- Ca5InSn4 [P4/mmm]: r²SCAN energy above hull 74 meV/atom, cohesive energy 3.24 eV/atom, states at Fermi level 0.37 per eV per atom, unenhanced Sommerfeld coefficient 8.7 mJ/(mol K²), density 4.74 g/cm³, formation energy with spin-orbit coupling -0.657 eV/atom
- Pd3Sr2Sb2 [C2/m]: r²SCAN energy above hull 121 meV/atom, cohesive energy 3.80 eV/atom, states at Fermi level 0.39 per eV per atom, unenhanced Sommerfeld coefficient 6.51 mJ/(mol K²), density 7.27 g/cm³, formation energy with spin-orbit coupling -0.794 eV/atom
- AuNi2Pt3 [P4/mmm]: PBEsol+DMFT electronic heat capacity coefficient γ 40.020 mJ/(mol K²)
- CoYSm [Immm]: PBEsol+DMFT electronic heat capacity coefficient γ 10.047 mJ/(mol K²)
- BiPdTm [F-43m]: r²SCAN (remark: 4f levels left out) energy above hull 0.0 meV/atom, states at Fermi level 0.008 per eV per atom, unenhanced Sommerfeld coefficient 0.054 mJ/(mol K²), density 11.1 g/cm³, formation energy with spin-orbit coupling -1.002 eV/atom
- AlCo7 [Fm-3m], ε_biax = +0.8% in the (001) plane: PBEsol+DMFT electronic heat capacity coefficient γ 83.68 mJ/(mol K²)
- AlIn3O6 [R-3]: r²SCAN isochoric heat capacity (50 K) 23 J/(mol K), isochoric heat capacity (100 K) 69 J/(mol K), isochoric heat capacity (200 K) 147 J/(mol K), isochoric heat capacity (298 K) 190 J/(mol K), isochoric heat capacity (600 K) 231 J/(mol K), isochoric heat capacity (1000 K) 243 J/(mol K)
- NiBa2SbO6 [Fm-3m]: PBEsol+DMFT electronic heat capacity coefficient γ 11.44 mJ/(mol K²)
- Al3CuRh4 [Pmmm]: PBEsol+DMFT electronic heat capacity coefficient γ 9.880 mJ/(mol K²)
- Cu3K3As2 [R-3m]: GGA-PBEsol entropy at 298.15 K 330.64 J/(mol K)
- (001) InCo4S8 surface [F-43m], 4.8 Å thick film: PBEsol+DMFT electronic heat capacity coefficient γ 64.19 mJ/(mol K²)
- Ag4Mg2Ca3 [C2/m]: r²SCAN energy above hull 28 meV/atom, cohesive energy 2.59 eV/atom, states at Fermi level 0.51 per eV per atom, unenhanced Sommerfeld coefficient 10.89 mJ/(mol K²), density 4.43 g/cm³